DFT results

tetragonal MgSe (magnesium selenide) (#109) by a fit to the RPA's screening (on r2SCAN's bands) → inverse range of the screening 1.04 Å⁻¹
ordered chalcopyrite zinc tin phosphide by a fit to the RPA's screening (on r2SCAN's bands) → inverse range of the screening 1.22 Å⁻¹
orthorhombic K2Se5 (potassium pentaselenide) (#19) by a fit to the RPA's screening (on r2SCAN's bands) → inverse range of the screening 1.15 Å⁻¹
Y2SO6 (P212121) by a fit to the RPA's screening (on r2SCAN's bands) → inverse range of the screening 1.46 Å⁻¹
orthorhombic YBiAl2O6 (#26) by a fit to the RPA's screening (on r2SCAN's bands) → inverse range of the screening 1.44 Å⁻¹
NaCl-type barium polonide by a fit to the RPA's screening (on r2SCAN's bands) → inverse range of the screening 1.10 Å⁻¹
stannite copper magnesium tin sulfide by a fit to the RPA's screening (on r2SCAN's bands) → inverse range of the screening 1.24 Å⁻¹